DFT results

SCAN+rVV10 gives orthorhombic Cr1 N5 Nb3 Ti1 in Imm2 a density of states within about 0.2 eV of the Fermi energy of 0.483 states/eV per atom, a DOS spin polarization near EF of 15.24 % and a maximum local spin moment of 2.633 μB.

DFT-r2SCAN predicts that Yb2MnS4 in Fd-3m has an ε″ (interband, 0.5 eV) of 20, an ε″ (interband, 0.75 eV) of 11, an ε″ (interband, 1 eV) of 3.6, an ε″ (interband, 1.25 eV) of 2.9, an ε″ (interband, 1.5 eV) of 2.2 and an ε″ (interband, 2 eV) of 2.1.